Computed values

Sr2GaIrAsO3 in P4/nmm; DFT-PBEsol; shear modulus μ 62 GPa; Young's modulus 154 GPa